Simulation summary

At the HSE06 level, substitutional Nb on the W site (Nb_W) in YWN3 (C2/c, monoclinic) shows a (3+/2+) CTL above the VBM of 1.04 eV, a (3+/2+) CTL below the CBM of 2.34 eV, a (2+/-) CTL above the VBM of 1.05 eV and a (2+/-) CTL below the CBM of 2.33 eV.